First-principles data

r²SCAN run on ordered Ge0.125Si0.875 in No. 12, neutral point defect V_{Si} (site 1 of 7), 48-atom cell, Ge-rich growth conditions (remark: doubtful: it includes the strain energy of another functional's geometry) finished: defect formation enthalpy ΔH_f = 4.06 eV